Calculated properties

K2H2Te (space group C2/c) was studied in HSE06, where its lowest optical phonon at the zone centre (negative if imaginary) equals -26.88 cm⁻¹.

Within optB88-vdW, RhIr2V (space group P4/mmm) (+2% biaxial strain in the (110) plane, other dimensions held) is found to have a lowest optical phonon at the zone centre (negative if imaginary) of 41.45 cm⁻¹.

Within PBEsol, Cd2OS (space group P3m1) (at 1 GPa) is found to have a lowest optical phonon at the zone centre (negative if imaginary) of 38.07 cm⁻¹.

Within PBEsol, ZnSn4Te5 (space group I4) is found to have a lowest optical phonon at the zone centre (negative if imaginary) of 41.83 cm⁻¹.

Within PBEsol, Al6InSb3As4 (space group C2/m) (at 4 GPa) is found to have a lowest optical phonon at the zone centre (negative if imaginary) of 47.08 cm⁻¹.

Within optB88-vdW, beta-gold monoselenide is found to have a lowest optical phonon at the zone centre (negative if imaginary) of 54.28 cm⁻¹.

Within LDA, RhRuZrSc (space group F-43m) is found to have a lowest optical phonon at the zone centre (negative if imaginary) of 171.8 cm⁻¹.

1T-PtS2 (space group P-3m1) was studied in r²SCAN+D3(BJ), where its lowest optical phonon at the zone centre (negative if imaginary) equals 306.9 cm⁻¹.